Simulation summary

formula  space group  case  functional  result
2H-tungsten(IV) selenide  P6₃/mmc, no. 194  Ta replacing W (Ta_W)  r2SCAN+rVV10 with HSE06 band edges  (0/-1) charge transition level above the VBM 0.09 eV; (0/-1) charge transition level below the CBM 1.41 eV
K3AlP2  P-1  Al on P's site, site 2i at 0.5 0.83 0.32  r2SCAN+rVV10 with HSE06 band edges  (+1/0) charge transition level above the VBM 0.09 eV; (+1/0) charge transition level below the CBM 1.32 eV; (0/-1) charge transition level above the VBM 0.81 eV; (0/-1) charge transition level below the CBM 0.60 eV